First-principles data

With rVV10, we obtain for RuPtNiAl (F-43m) a unit cell volume (16 atoms) of 225.7 Å³.
Calculations on Cu3Y3SeS5 (P31m) with GGA-PBEsol yield a cell volume (Z = 1) of 270.5 Å³ and a volume per atom of 22.54 Å³.
Calculations on In3Al3P3SbAs2 (Pm) with GFN1-xTB (tight binding) yield a volume of the conventional unit cell of 292.2 Å³, a number of formula units Z of 1 and a volume per atom of 24.35 Å³.
Calculations on ZnHg4SeTe4 (Imm2) with GGA-PBEsol yield a cell volume of 641.8 Å³ and a number of atoms in the cell of 20.
Calculations on Ca3Pb (Pm-3m) with r²SCAN yield a unit cell volume (Z = 1) of 128.1 Å³.
With GGA-PBEsol, we obtain for TaNiGa (I4mm) a unit cell volume of 82.73 Å³ and a number of formula units Z of 2.
With GGA-PBEsol, we obtain for SrLaO4 (Cm) a volume of the unit cell (Z = 2) of 189.0 Å³.
With PET-OMAD-S (machine-learned potential), we obtain for BaTiNb2O8 (P-3m1) a unit cell volume of 201.5 Å³, a number of formula units Z of 1 and a volume per atom of 16.79 Å³.
Calculations on BiSbSeTe2 (C2/m) with PET-OMat-S+D3(BJ) (machine-learned potential) yield a conventional cell volume of 614.9 Å³ and a number of formula units Z of 4.
Calculations on chalcopyrite ZnSiP2 (I-42d) with AM05 yield a volume of the conventional unit cell of 302.7 Å³ and a number of formula units Z of 4.
Calculations on Pd3CuSn2 (Immm) with GGA-PBEsol (remark: doubtful: it relaxed to a cell whose proportions differ from the given one's by over 8%) yield a volume of the conventional unit cell (12 atoms) of 200.0 Å³.
Calculations on A15 Ti3Pd with EAM (force field) yield a volume of the unit cell (Z = 2) of 140.5 Å³ and a volume per atom of 17.56 Å³.
With r²SCAN, we obtain for Mg3NiAl3Si2 (P-62m) a unit-cell volume of 147.8 Å³ and a number of atoms in the cell of 9.
Calculations on Cd2SrBr6 (P-62m) with AM05 yield a unit cell volume of 249.4 Å³ and a number of atoms in the cell of 9.
With r²SCAN+D3(BJ)+SOC, we obtain for Y3PtAl3Ge2 (P-62m) a cell volume of 174.9 Å³ and a number of atoms in the cell of 9.
Calculations on BaMgBe2F8 (C2/m) with r²SCAN yield a unit-cell volume of 325.9 Å³ and a number of atoms in the cell of 24.
With r²SCAN, we obtain for ScAg5As (P4/mmm) a unit cell volume of 135.0 Å³ and a number of atoms in the cell of 7.
With r²SCAN, we obtain for Sr2CaP4 (Fdd2) a unit cell volume (56 atoms) of 1397 Å³.
Calculations on Na2SrHgSb2 (P21/m) with r²SCAN+rVV10 yield a volume of the unit cell of 350.9 Å³ and a number of atoms in the cell of 12.
Calculations on ScAsS4 (I-4) with HSE (remark: doubtful: it relaxed to a cell whose proportions differ from the given one's by over 8%) yield a unit-cell volume of 327.0 Å³, a number of formula units Z of 2 and a volume per atom of 27.25 Å³.
With GGA-PBEsol, we obtain for KGaO2 (Pna21) a volume of the conventional unit cell of 244.0 Å³, a number of atoms in the cell of 16 and a volume per atom of 15.25 Å³.
With r²SCAN, we obtain for NaCd3SbO6 (R-3c) a unit cell volume (hexagonal axes) of 880.4 Å³, a number of formula units Z of 6 and a volume per atom of 13.34 Å³.
With r²SCAN, we obtain for Nb3Rh7 (C2/m) a volume of the conventional unit cell (20 atoms) of 295.6 Å³.
Calculations on CuGeSiBAs4 (I-4) with HSE yield a unit-cell volume of 305.0 Å³ and a number of formula units Z of 2.